{"formula": "Ba3CrN3", "sg": "P63/m", "case": "N-site O, 1/12 substitution", "xc": "WC", "remark": "doubtful: it includes the strain energy of another functional's geometry", "substitution energy [eV]": -2.24}
{"formula": "Nb6GeSb", "sg": "Pm-3", "case": "1 + 1 superlattice", "xc": "PET-OMat-S (machine-learned potential)", "cell volume per atom [A^3/atom]": 18.1}
{"formula": "CsRbLi4As2", "sg": "Pmm2", "xc": "PBEsol", "remark": "doubtful", "mean electronic dielectric constant ε_∞": 6.437, "polarization-averaged long-wavelength refractive index": 2.537}
{"formula": "ScSbTe", "sg": "I4/mmm", "xc": "r2SCAN+rVV10", "remark": "metallic, and in good metals electrons carry most of the heat", "bulk modulus divided by modulus of rigidity": 1.93, "longitudinal sound velocity [km/s]": 4.30, "shear-wave speed c_s [km/s]": 2.38, "mean acoustic wave velocity [km/s]": 2.65, "Debye temperature θ_D [K]": 268, "minimum lattice thermal conductivity κ_min [W/mK]": 0.58}
{"formula": "montroydite (HgO)", "sg": "Pnma", "case": "-2.4% (010) biaxial strain, out-of-plane dimension fixed", "xc": "r2SCAN+D3(BJ)", "effective mass of electrons [m₀]": 0.83}
{"formula": "RbIrO3", "sg": "Cmcm", "xc": "r²SCAN", "cell volume per atom [A^3/atom]": 13.9}
{"formula": "Cs3BAs2", "sg": "C2/c", "xc": "r2SCAN + spin-orbit coupling", "energy separation of the spin-split valence bands [meV]": 0.00, "valence-band spin-splitting strength α_v [eV Å]": 0.00, "spin-orbit-induced spin splitting in the conduction band [meV]": 0.00, "conduction-band spin-splitting coefficient α [eV Å]": 0.00}
{"formula": "chalcopyrite MgSiAs2", "sg": "I-42d", "xc": "PBEsol", "Hill-averaged shear modulus G_H [GPa]": 27.00, "aggregate Young's modulus Y (VRH) [GPa]": 70.82, "single-crystal elastic constant C11 [GPa]": 99.38, "single-crystal elastic constant C12 [GPa]": 45.88, "single-crystal elastic constant C13 [GPa]": 53.19, "single-crystal elastic constant C33 [GPa]": 68.03}
{"formula": "monolayer TiS3 contacted by VN(100)", "xc": "r2SCAN+rVV10", "remark": "the sheet didn't stay whole", "W_ad (unrelaxed) [J/m2]": 0.917, "interlayer distance [Å]": 2.78, "work function Φ of the contact [eV]": 3.80, "shift of the vacuum level caused by the 2D overlayer [eV]": 1.06}
{"formula": "(010)-oriented Hf2NiGe2 surface", "sg": "C2/m", "case": "7.8 Å thick film", "xc": "MACE-MPA-0 (machine-learned potential)", "E_surf [J/m2]": 1.89}
{"formula": "Cs2HgCdF6", "sg": "Fm-3m", "xc": "r²SCAN", "G [GPa]": 22, "tensile modulus [GPa]": 59}
{"formula": "pyrophanite (MnTiO3)", "case": "300 K", "xc": "r2SCAN+U", "cutoff frequency for 50% of the phonon heat transport in 100 nm grains [cm^-1]": 101, "cutoff frequency for 90% of the phonon heat transport in 100 nm grains [cm^-1]": 267}